Calculated properties

Formula & Space group & Method & Remark & Result \\
\hline
InN$_6$Sc$_2$Y$_3$ & C2/m & PET-MAD-S 1.6 (machine-learned potential) & - & cell volume V 319.4 Å³; number of formula units Z 2 \\
Heusler Co$_2$GaMn & Fm$\bar{3}$m & rVV10 & - & volume of the unit cell 188.8 Å³; number of atoms in the cell 16; volume per atom 11.80 Å³ \\
AuCu$_4$Th & F$\bar{4}$3m & DFT-PBEsol & - & conventional cell volume (Z = 4) 366.0 Å³ \\
fluorite cerium(IV) oxide & - & DFT-PBEsol & - & cell volume V (Z = 4) 157.3 Å³ \\
AsBaFRu & P4/nmm & DFT (r2SCAN) & - & conventional cell volume (Z = 2) 164.4 Å³ \\
Al$_5$Ir & Pmmm & DFT (r2SCAN) & - & unit cell volume (Z = 1) 89.24 Å³ \\
BaSSe & Cmcm & rVV10 & - & unit cell volume (12 atoms) 368.1 Å³ \\
Pb6STe2Se3 & C2/m & DFT (r2SCAN) & - & unit cell volume 736.3 Å³; number of atoms in the cell 24 \\
BiCaIn$_2$ & P4/nmm & r²SCAN+rVV10 & - & unit cell volume 238.8 Å³; number of atoms in the cell 8 \\
Na$_2$PbS$_2$ & P$\bar{3}$m1 & DFT (r2SCAN) & - & cell volume V (Z = 2) 243.4 Å³; volume per atom 24.34 Å³ \\
ClCs$_2$N$_3$ & P4/mbm & hybrid DFT (HSE06) & - & conventional cell volume (Z = 2) 325.3 Å³; volume per atom 27.11 Å³ \\
CeO (cerium monoxide) & R3m & MACE-MPA-0 (machine-learned potential) & not the ground state & volume of the conventional unit cell (hexagonal axes) 120.0 Å³; number of formula units Z 3; volume per atom 20.01 Å³ \\
GaIrY & Pnma & DFT-PBE & - & unit cell volume (Z = 4) 231.4 Å³ \\
D022 HfAl3 & I4/mmm & DFT-PBEsol & - & cell volume V (Z = 2) 135.3 Å³ \\
IrTeBr & P3m1 & rev-vdW-DF2 & - & cell volume (3 atoms) 76.31 Å³ \\
HgMg$_2$SeTe$_2$ & Imm2 & PET-MAD-S 1.6+D3(BJ) (machine-learned potential) & - & unit cell volume 377.3 Å³; number of formula units Z 2; volume per atom 31.44 Å³ \\